DFT results

Q: What does r2SCAN+rVV10 give for AuGa5Te8 [C2]?
A: The linear pressure coefficient of E$_g$ is 12.3 meV/GPa, the calculated volume deformation potential of the band gap a$_V$ is -0.46 eV, the calculated derivative of the smallest direct gap with respect to ln V is -0.46 eV and the B is 37.2 GPa.

Task: estimate the r2SCAN+rVV10 result for C12H13CdCl2N5 [P-1].
Answer: linear pressure coefficient of E$_g$ -65.5 meV/GPa, calculated volume deformation potential of the band gap a$_V$ 0.95 eV, calculated derivative of the smallest direct gap with respect to ln V 0.97 eV and B 14.5 GPa